Calculated properties

| Compound | Space group | Method | Heat of formation [eV per atom] |
|---|---|---|---|
| ordered Sr₀.₅Ca₀.₅La | R3m, No. 160 | r²SCAN | 0.03 |
| NaSnO(AsO₄) | C2/c, No. 15 | r²SCAN | -1.75 |